Simulation summary

InGa7Se8 [P3m1] by PBE+D3(BJ) -> cell volume 400.8 Å³, number of atoms in the cell 16
Sr2ScTaO6 [No. 123] by DFT (PBE) -> volume of the unit cell (10 atoms) 135.3 Å³
thallium(I) orthovanadate [No. 173] by r2SCAN+rVV10 -> unit cell volume (16 atoms) 309.8 Å³, volume per atom 19.36 Å³
RbLi2O3 [No. 44] by vdW-DF2 -> cell volume V (24 atoms) 359.0 Å³
MnCr2O7 [No. 5] by r2SCAN+U -> volume of the unit cell (20 atoms) 283.6 Å³, volume per atom 14.18 Å³
SrCu [No. 194] by vdW-DF-cx -> unit cell volume (8 atoms) 240.5 Å³
AlCu [No. 187] by PET-OMAD-S (machine-learned potential) -> unit cell volume 26.43 Å³, number of atoms in the cell 2, volume per atom 13.22 Å³
cadmium sulfite-II [No. 14] by r2SCAN meta-GGA -> cell volume 595.6 Å³, number of formula units Z 8
SnGe5Si10 [No. 1] by PET-OMat-S (machine-learned potential) -> volume of the unit cell 354.8 Å³, number of formula units Z 1
Ca2CO4 [No. 62] by MACE-MPA-0+D3(BJ) (machine-learned potential) -> unit cell volume (28 atoms) 344.4 Å³
Th3IrH4O4 [No. 127] by r2SCAN+rVV10 -> unit cell volume (24 atoms) 301.7 Å³, volume per atom 12.57 Å³
Sr2CuAsO [P21/m] by r2SCAN+rVV10 -> cell volume V (10 atoms) 209.0 Å³